With BEEF-vdW, we obtain for the (010) surface of CaPtAl (Pbcm) (15.1 Å film) a DOS within ~0.2 eV of EF of 0.378 states/eV per atom.

With r2SCAN+SOC, we obtain for GdAl2Si2 (P-3m1) a DOS within ~0.2 eV of EF of 0.325 states/eV per atom, a highest spin magnetic moment among all atomic sites of 6.812 μ_B and a maximum magnitude of the site-projected orbital moment of 0.003 μ_B.

Calculations on TaSn₂Se₆ (No. 12) with LDA yield a DOS within ~0.2 eV of EF of 0.226 states/eV per atom.

Calculations on SrIrZn (No. 187) with HSEsol yield a DOS within ~0.2 eV of EF of 0.283 states/eV per atom and a ⟨vF⟩ of 8.212 10⁵ m/s.

With HSE03, we obtain for a (010) slab of Ag₃SiTe₄ (No. 31) (7.6 Å slab) a DOS within ~0.2 eV of EF of 0.278 states/eV per atom.

With HSE06, we obtain for Hf2C (R-3m) a DOS within ~0.2 eV of EF of 0.486 states/eV per atom and a ⟨vF⟩ of 4.669 10⁵ m/s.

Calculations on Ni₄BC (No. 123) (keeping the Ag₄BC lattice) with vdW-DF-cx yield a DOS within ~0.2 eV of EF of 0.572 states/eV per atom.

With HISS+SOC, we obtain for In2Bi (P63/mmc) a DOS within ~0.2 eV of EF of 0.372 states/eV per atom.